| formula | space group | theory | remark | result |
|---|---|---|---|---|
| NbPd$_{6}$Au$_{5}$ | Cmmm | r²SCAN | - | cell volume (Z = 2) 386.2 Å³; volume per atom 16.09 Å³ |
| Cu | - | PBEsol | - | cell volume 45.24 Å³; number of atoms in the cell 4; volume per atom 11.31 Å³ |
| Sc$_{3}$Ir$_{3}$GeP$_{2}$ | P$\bar{6}$2m | r²SCAN | - | cell volume 139.6 Å³; number of atoms in the cell 9 |
| HfAg | P4/nmm | PET-MAD-S 1.6 (machine-learned potential) | - | cell volume 77.23 Å³; number of formula units Z 2; volume per atom 19.31 Å³ |
| ScAlN$_{2}$ | R$\bar{3}$m | r²SCAN | - | cell volume (hexagonal axes) 271.0 Å³; number of formula units Z 6; volume per atom 11.29 Å³ |
| CuAuAl | C2/m | r²SCAN | - | cell volume (Z = 4) 187.1 Å³ |
| BaAg2C3S2 | P-3m1 | r2SCAN+rVV10 | - | cell volume 290.9 Å³; number of formula units Z 2; volume per atom 18.18 Å³ |
| HgAu$_{2}$SiSe$_{4}$ | I222 | r2SCAN+rVV10 | - | cell volume (Z = 2) 399.4 Å³ |
| WCoFe6 | Fmmm | EAM (force field) | doubtful: it relaxed to a cell whose proportions differ from the given one's by over 8% | cell volume 382.2 Å³; number of atoms in the cell 32 |
| In$_{2}$Ga$_{3}$BSb$_{6}$ | Pmm2 | PBEsol | - | cell volume (Z = 1) 340.5 Å³ |
| MgNi$_{2}$Ga | Fm$\bar{3}$m | r²SCAN | - | cell volume 200.2 Å³; number of atoms in the cell 16; volume per atom 12.51 Å³ |
| Ba2CdSbO6 | Fm-3m | PBEsol | - | cell volume (40 atoms) 585.7 Å³ |
| Rb$_{2}$CdCl$_{2}$Br$_{2}$ | I4/mmm | r2SCAN+D3(BJ)-ATM | - | cell volume (Z = 2) 458.6 Å³ |
| TlCuCd$_{2}$Sb$_{2}$Se$_{2}$S$_{4}$ | I$\bar{4}$2m | r²SCAN | - | cell volume 1261 Å³; number of formula units Z 4 |
| CaGa$_{2}$O$_{4}$ | Pna2$_{1}$ | PBE0 | - | cell volume (Z = 8) 736.4 Å³; volume per atom 13.15 Å³ |
| Ti$_{3}$VSi$_{4}$ | Pm | PBEsol | - | cell volume (8 atoms) 112.7 Å³ |
| BaZnCd$_{2}$O$_{4}$ | P4/mmm | PBEsol | - | cell volume 121.0 Å³; number of formula units Z 1; volume per atom 15.13 Å³ |
| ScSbO4 | P-421m | r2SCAN+rVV10 | - | cell volume (Z = 2) 140.6 Å³ |
| GeSi$_{5}$ | C2/m | PET-OMAD-S (machine-learned potential) | - | cell volume (Z = 4) 489.9 Å³ |
| MgLa$_{3}$Fe | Pm$\bar{3}$m | PBEsol | - | cell volume 145.3 Å³; number of formula units Z 1 |
| Zr$_{2}$NbB$_{4}$ | Immm | PBEsol | - | cell volume 158.4 Å³; number of atoms in the cell 14; volume per atom 11.32 Å³ |
| CsRbSc$_{2}$S$_{4}$ | Pm | PBEsol | - | cell volume 194.4 Å³; number of formula units Z 1 |
| TaNbS8 | P422 | PBE | - | cell volume 191.1 Å³; number of atoms in the cell 10; volume per atom 19.11 Å³ |
| CaCu$_{2}$Si$_{2}$ | I4/mmm | r2SCAN+rVV10 | - | cell volume 159.1 Å³; number of formula units Z 2; volume per atom 15.91 Å³ |
| CaBe2P2 | P-3m1 | r²SCAN | - | cell volume 80.05 Å³; number of atoms in the cell 5; volume per atom 16.01 Å³ |
| GdPd$_{2}$Si$_{3}$ | P6/mmm | PBEsol | - | cell volume (6 atoms) 96.87 Å³ |
| Cu2GeSTe2 | Cm | PBEsol | - | cell volume 279.0 Å³; number of atoms in the cell 12; volume per atom 23.25 Å³ |
| SrIn$_{2}$ZrN$_{4}$ | R3m | r²SCAN | - | cell volume (hexagonal axes, 24 atoms) 361.7 Å³; volume per atom 15.07 Å³ |
| ZrRuBi | F$\bar{4}$3m | r²SCAN | - | cell volume 265.3 Å³; number of atoms in the cell 12; volume per atom 22.11 Å³ |
| ordered SnS$_{0.5}$Se$_{0.5}$ | P4/mmm | LDA | - | cell volume (4 atoms) 97.82 Å³ |
| Cs$_{2}$Ag$_{2}$TiTe$_{4}$ | C222 | PBE | - | cell volume 671.0 Å³; number of formula units Z 2 |
| Te$_{3}$SO$_{12}$ | P$\bar{1}$ | r²SCAN | - | cell volume 398.1 Å³; number of atoms in the cell 32 |